DFT results

Ra3PoSe2 (P-3m1, no. 164) | r²SCAN+rVV10 | ΔEf: -2.07 eV per atom
C5H2N4 (Pca21, no. 29) | r²SCAN+rVV10 | energy offset between the first and second valence bands: 0.00 eV
Rb2MnS3 (Cmce) | r²SCAN+rVV10 | convex hull distance ΔE_hull: 78 meV/atom | crystal binding energy relative to isolated atoms: 3.49 eV per atom | ρ: 3.04 g/cm3
ErCuW2O8 (P-1, no. 2) | r²SCAN | effective mass of electrons at an angle of 21° to [011]: 1.1 m₀ | electron effective mass along a direction 15° from [001]: 1.6 m₀ | electron eff. mass (6° off the (100) normal): 6.2 m₀
silver antimony telluride (R-3m, no. 166) | r²SCAN+rVV10 | ħω_p (intraband, unscreened): 2.78 eV | lowest bulk plasmon energy: 6.53 eV | onset of interband transitions: 0.73 eV | solar energy absorption of an opaque layer: 33 % | VLT (10 nm film): 5 % | energy width ΔE of the hyperbolic window: 0.00 eV
La2Au3Al4Ge (P-4m2, no. 115) | r²SCAN | mean Bader effective charge QB of La: 1.56 e | mean Bader effective charge QB of Au: -2.68 e | mean Bader effective charge QB of Al: 1.57 e | mean Bader effective charge QB of Ge: -1.36 e
La7Ni8HfO16(O2)8 (P1, no. 1) | r²SCAN+U | mean atomic volume: 12.4 Å³ per atom
Y3Nb2Al9 (Immm, no. 71) | r²SCAN | yttrium 4d density of states at the Fermi energy per eV per yttrium atom: 0.67 | niobium 4d density of states at the Fermi energy per eV per niobium atom: 1.16 | aluminum 3p density of states at the Fermi energy per eV per aluminum atom: 0.19
Nb2Au (I4/mmm, no. 139) | r²SCAN | ΔEf: -0.14 eV per atom
α-tetrathiafulvalene (C6H4S4) (P21/c, no. 14), at 2 GPa | DD-r²SCANH | calculated Eg: 2.61 eV
BiSeO (I4/mmm, no. 139) | PET-OMat-S (machine-learned potential) | lowest zone-center optical phonon frequency (negative if imaginary): 51.73 1/cm
K2Ce(PO4)2 (P21/c, no. 14) | r²SCAN | hole eff. mass (b direction): 12 m₀ | hole band mass in a direction inclined at 2° to [001]: 15 m₀ | mh at 2° to the (100) plane normal: 34 m₀
Mg2Te2O7 (Cm), O vacancy, site 4b at 0.39 0.19 0.68 | r²SCAN with HSE06 band edges (remark: further charges may be stable; From another starting structure this defect rearranged the whole cell, so a lower form exists, its energies are upper limits, and its levels may be wrong) | zero-phonon line energy E_ZPL for capture of an electron by the defect with charge +2: 2.25 eV | lattice reorganization energy λ (e⁻ capture, initial q = +2): 1.43 eV | mean energy of the phonons coupled to electron capture by a center of charge +2: 40 meV | HR factor S, lower limit (e⁻ capture, charge state +2): 35.5 | classical NMP barrier (e⁻ capture, initial charge state +2): 0.12 eV | PL peak position for radiative electron capture by the +2 charge state: 0.82 eV
NaSrSb (P63/mmc, no. 194) | PBEsol | second-order elastic constant C44: 16.41 GPa | ν (Hill average): 0.324 | longitudinal sound velocity vl (polycrystalline): 3.339 km/s | polycrystalline shear wave velocity: 1.703 km/s | elastic-constant Debye temperature TD: 180.9 K
Y6CP2 (P21/c, no. 14) | r²SCAN | ΔEf: -0.94 eV per atom
YIrGa3 (P21/m, no. 11) | r²SCAN | interband imaginary permittivity ε″ at 3 eV: 13 | interband imaginary permittivity ε″ at 5 eV: 8.3